## ZrMoS3Te in P3m1
MS2 results
remark: another spin order may be lower
net moment per formula unit: 0.74 μB

## Pt<sub>5</sub>Ni in P4/mmm
r²SCAN+SOC results
remark: doubtful
magnetic moment: 2.04 μB/formula unit

## Sn<sub>2</sub>TaMoO<sub>6</sub> in Fm-3m
r²SCAN+U results
total spin moment per formula unit: 0.00 μB

## MnGeO3 in Pnma
r²SCAN results
magnetic moment: 0.00 μB/formula unit

## ZrNiIr in Imma
GGA-PBEsol results
total spin moment: 0.00 μB per formula unit

## Sr<sub>3</sub>InAs<sub>3</sub> in Cm
r²SCAN results
net magnetic moment: 0.00 μB per formula unit

## Ge<sub>2</sub>H<sub>3</sub>Cl<sub>2</sub> in R3
r²SCAN+D4 results
magnetic moment: 0.00 μB/formula unit

## Ta<sub>3</sub>Mo<sub>3</sub>N<sub>4</sub> in P4mm
r²SCAN results
total magnetic moment: 0.00 μB/formula unit

## Fe3CoB2 in Fmm2
HSE results
total magnetic moment: 9.96 μB per formula unit

## Cd<sub>5</sub>OS<sub>4</sub> in P-4m2
r²SCAN+rVV10 results
magnetic moment per formula unit: 0.00 μB

## ThUSi in P4/nmm
r²SCAN results
total spin moment per formula unit: 0.00 μB

## Cs<sub>3</sub>CuMn<sub>2</sub>Cl<sub>9</sub> in C2/m
r²SCAN+U+rVV10 results
total magnetic moment per formula unit: 0.00 μB

## Ga<sub>4</sub>Al<sub>2</sub>O<sub>9</sub> in C2/m
HSE results
magnetic moment: 0.00 μB/formula unit

## Mg<sub>13</sub>RuRh<sub>6</sub>Cu<sub>21</sub>In in R3
r²SCAN results
total magnetic moment: 0.00 μB/formula unit

## ErSeBr in Pmmn
PBE0-1/3 results
remark: not the ground state
total spin moment: 3.0 μB/formula unit

## Nb<sub>5</sub>Fe<sub>6</sub>Al in Immm
r²SCAN results
total spin moment per formula unit: 0.00 μB

## NiPd<sub>5</sub>Pt<sub>6</sub> in Immm
r²SCAN results
total spin moment per formula unit: 4.04 μB

## dilithium hexafluorozirconate in P-31m
HSE results
magnetic moment per formula unit: 0.00 μB

## FeAlTiO<sub>5</sub> in Cmc2<sub>1</sub>
r²SCAN results
remark: other calculations of this phase find no net moment
M<sub>tot</sub> per f.u.: 5.00 Bohr magnetons

## UNI in P4/nmm
r²SCAN+D3(BJ) results
magnetic moment: 2.00 μB per formula unit

## MgCr4O7 in C2/c
PBE+U results
remark: another spin order may be lower
total magnetic moment: 12.0 μB per formula unit

## Sc<sub>2</sub>Rh<sub>5</sub>GaB<sub>2</sub> in P4/mbm
GGA-PBE results
magnetic moment: 0.00 μB per formula unit

## alpha-ditantalum carbide
r²SCAN results
total spin moment: 0.00 μB/formula unit

## Cr<sub>6</sub>O<sub>11</sub> in P-1
r²SCAN results
total magnetic moment: 14.00 μB per formula unit